First-principles data

Task: estimate the DFT-r2SCAN result for tetragonal BaSrZr2O6 [I-42m, #121].
Answer: calculated smallest direct gap 4.052 eV

Q: What does HSE06, on the structure from r2SCAN+rVV10, of the electrons alone, at long wavelengths give for cubic Ca6TiO8 [Fm-3m, #225]?
A: The birefringence in HSE06 is 0.000 and the refractive index in HSE06 is 1.832.

Task: estimate the DFT-r2SCAN result for La2(SeO3)3 [Pnma].
Answer: isochoric specific heat at 298 K 0.412 J/(g K)

Task: estimate the r2SCAN+rVV10 result for SrS(100) grown on Si(110), lattice match 2.
Answer: work of separation 0.619 J/m², shortest distance across 2.26 Å and interface dipole -2.33 eV

Task: estimate the DFT-r2SCAN result for the (0001) surface of VCo3 [P63/mmc] (6.0 Å film) (remark: doubtful).
Answer: surface energy 2.22 J/m²

Task: estimate the DFT-HSE06 result for AlB2-type magnesium diboride [P6/mmm, #191] (applied [1-100]–[11-20] shear of +4.5%) (remark: without LO-TO splitting).
Answer: top optical phonon 732 cm⁻¹

Q: What does r2SCAN+rVV10 give for monoclinic ScSbSe3 [P2_1/m, #11] (T/K = 300)?
A: The median free path (heat carriers) is 59 nm, the median speed (heat carriers) is 2.0 km/s and the median lifetime (heat carriers) is 28 ps.

Task: estimate the DFT-HSE06 result for cubic MgYCuZn [F-43m, #216] (constrained to the MgScCuZn lattice).
Answer: calculated band gap 0.00 eV

Task: estimate the DFT-HSE06 result for monoclinic NdPaC2 [P2/m, #10] (remark: 4f moments left out; the magnetic order is undecided).
Answer: largest atomic moment 0.07 μB and magnetisation 0.05 T

Q: What does DFT-r2SCAN give for Y4AsP2S [P2/m]?
A: The plasma frequency is 3.99 eV, the rms Fermi velocity is 8.29 ×10⁵ m/s, the resistivity times mean free path is 25.7 ×10⁻¹⁶ Ω m², the lowest plasma frequency is 3.94 eV, the highest plasma frequency is 4.03 eV and the resistivity times mean free path along best axis is 25.3 ×10⁻¹⁶ Ω m².

Task: estimate the DFT-r2SCAN result for orthorhombic LiCe2HO3 [Immm, #71].
Answer: electrons per atom (filled shells, H 1s) 1.3 and band centre from the valence band top (filled shells, H 1s) -4.58 eV

Q: What does DFT-r2SCAN give for orthorhombic ScCuSn2 [Cmcm, #63]?
A: The states at the Fermi level per eV per atom of its element (Sc 3d) is 0.80, the states at the Fermi level per eV per atom of its element (Cu 3d) is 0.056, the states at the Fermi level per eV per atom of its element (Sn 5s) is 0.059 and the states at the Fermi level per eV per atom of its element (Sn 5p) is 0.20.